Computed values

At the r2SCAN+rVV10 level, InSe (0001) (P-6m2) on top of cubic GeTe (111) shows a work of separation of 0.36 J/m2, a minimum interfacial distance of 3.28 Å and a potential step due to the interface dipole of 0.18 eV.

According to r2SCAN+rVV10, Pt (100) on top of TiSi (210), fit 4 has a work of separation of 4.79 J/m2, a minimum interfacial distance of 2.24 Å and a work function of Pt minus that of TiSi of 1.35 eV.

At the r2SCAN+rVV10 level, the ZrO2-terminated BaZrO3 (001) (cubic perovskite type)–Nb (110) interface (remark: this method failed a lab check: a work of adhesion's change between two substrates) shows a work of separation of 1.70 J/m2, a work of adhesion Wad (at most 2γ_metal) of 1.70 J/m2 and a contact angle θ of 108 degrees.

According to r2SCAN+rVV10, Sb2Se3 (101) on top of CaF2 (110) has a work of separation of 0.21 J/m2, a minimum interfacial distance of 2.90 Å and a potential step due to the interface dipole of 0.18 eV.

At the r2SCAN+rVV10 level, Cu (111) on top of Ni3Sn4 (20-1), fit 3 shows a work of separation of 2.60 J/m2, a minimum interfacial distance of 2.41 Å and a work function of Cu minus that of Ni3Sn4 of 0.485 eV.

According to r2SCAN+rVV10, tetragonal YSi2 (001) on top of δ-NbN (100) has a work of separation of 1.50 J/m2, a minimum interfacial distance of 1.89 Å and a work function of YSi2 minus that of NbN of 1.36 eV.

According to r2SCAN+rVV10, LaSn3 (110) on top of SiGe (110) (remark: this method failed a lab check: work of separation) has a work of separation of 1.60 J/m2.

According to r2SCAN+rVV10, BeO (10-10) on top of Rb2CaH4 (001) has a work of separation of 0.690 J/m2, a minimum interfacial distance of 1.75 Å and a potential step due to the interface dipole of 2.71 eV.

According to r2SCAN+rVV10, P21/m HfSe3(10-1) on F-43m InP(110) has a work of separation of 0.602 J/m2, a minimum interfacial distance of 2.31 Å and a potential step due to the interface dipole of 1.12 eV.

According to r2SCAN+rVV10, AuSn (10-10) on top of VFeSb (100) (remark: this method failed a lab check: work of separation) has a work of separation of 1.93 J/m2.

At the r2SCAN+rVV10 level, VRh3 (100) on top of tetragonal ZrO2 (001) (remark: this method failed a lab check: work of separation) shows a work of separation of 2.79 J/m2.

According to r2SCAN+rVV10, PtCoO2 (01-12) on top of monoclinic ZrO2 (11-1) (remark: this method failed a lab check: work of separation) has a work of separation of 1.70 J/m2.

At the r2SCAN+rVV10 level, P63/mmc WS2(0001) on I4/mcm SrS2(112) shows a work of separation of 0.396 J/m2, a minimum interfacial distance of 2.99 Å and a potential step due to the interface dipole of 0.411 eV.

At the r2SCAN+rVV10 level, rhombohedral Ga2O3 (01-12) on top of TeO3 (01-12), fit 2 shows a work of separation of 2.36 J/m2, a minimum interfacial distance of 1.88 Å and a potential step due to the interface dipole of -2.19 eV.

According to r2SCAN+rVV10, SrSiO3 (100) on top of Ca3V2O8 (100), fit 2 has a work of separation of 1.43 J/m2, a minimum interfacial distance of 2.16 Å and a potential step due to the interface dipole of -1.60 eV.

At the r2SCAN+rVV10 level, the Ni2Si (210) (Co2Si type)–Ag (001) interface shows a work of separation of 2.38 J/m2, a work of adhesion Wad (at most 2γ_metal) of 2.38 J/m2, a contact angle θ of 33 degrees and an interfacial separation of 1.91 Å.

At the r2SCAN+rVV10 level, Fm-3m Li2O(111) on 4H SiC(11-20) shows a work of separation of 1.66 J/m2, a minimum interfacial distance of 1.66 Å and a potential step due to the interface dipole of -2.75 eV.

At the r2SCAN+rVV10 level, cubic CdSe (110) on top of AlSb (110) shows a work of separation of 1.28 J/m2, a minimum interfacial distance of 2.44 Å and a potential step due to the interface dipole of -0.00529 eV.

At the r2SCAN+rVV10 level, Zn2SnO4 (100) [spinel (110)] on top of LaAsTe (101) shows a work of separation of 1.23 J/m2, a minimum interfacial distance of 2.20 Å and a potential step due to the interface dipole of 0.775 eV.

At the r2SCAN+rVV10 level, Ti5Al2C3 (0001) on top of Ba2HfS4 (001) (remark: this method failed a lab check: work of separation) shows a work of separation of 1.73 J/m2.

According to r2SCAN+rVV10, orthorhombic BaTiO3 (010) on top of Bi2OS2 (001), fit 2 has a work of separation of 0.550 J/m2, a minimum interfacial distance of 2.60 Å and a potential step due to the interface dipole of -0.697 eV.

At the r2SCAN+rVV10 level, Ag2GeO3 (011) on top of SnSe (100) (Pnma) shows a work of separation of 1.05 J/m2, a minimum interfacial distance of 2.17 Å and a potential step due to the interface dipole of 0.28 eV.

At the r2SCAN+rVV10 level, NiAs (10-10) on top of VTc (110) shows a work of separation of 3.27 J/m2, a minimum interfacial distance of 2.40 Å and a work function of NiAs minus that of VTc of 0.302 eV.

According to r2SCAN+rVV10, NbRu (111) on top of MoP2 (111) has a work of separation of 4.10 J/m2, a minimum interfacial distance of 2.30 Å and a work function of NbRu minus that of MoP2 of -0.386 eV.

According to r2SCAN+rVV10, Ir(111) on MoN(10−11) (δ-MoN structure) (remark: this method failed its lab check) has a work of separation of 3.76 J/m2, a work of adhesion Wad (at most 2γ_metal) of 3.76 J/m2 and a contact angle θ of 73 degrees.

According to r2SCAN+rVV10, VB (010) on top of SrNiF6 (11-20) (remark: this method failed a lab check: work of separation) has a work of separation of 4.92 J/m2.

According to r2SCAN+rVV10, the Si-terminated W5Si3 (110) (W5Si3 type)–In (101) interface has a work of separation of 1.53 J/m2, a work of adhesion Wad (at most 2γ_metal) of 1.03 J/m2, a contact angle θ of 0 degrees and an interfacial separation of 2.05 Å.

According to r2SCAN+rVV10, ZnO (10-10) on top of CaCrO4 (110) has a work of separation of 0.701 J/m2, a minimum interfacial distance of 2.00 Å and a potential step due to the interface dipole of 0.0882 eV.

According to r2SCAN+rVV10, tetragonal ZrO2 (100) on top of Lu2SiO5 (20-1) has a work of separation of 1.61 J/m2, a minimum interfacial distance of 2.00 Å and a potential step due to the interface dipole of -0.76 eV.

According to r2SCAN+rVV10, Rh2P (111) on top of As (0001) has a work of separation of 1.70 J/m2, a minimum interfacial distance of 2.39 Å and a work function of Rh2P minus that of As of 0.23 eV.

At the r2SCAN+rVV10 level, fcc Co (111) on top of YGa2 (0001) shows a work of separation of 3.39 J/m2, a minimum interfacial distance of 2.55 Å and a work function of Co minus that of YGa2 of 0.94 eV.

At the r2SCAN+rVV10 level, ZrSi2 (021) on top of cubic La2O3 (110) (remark: this method failed a lab check: work of separation) shows a work of separation of 1.19 J/m2.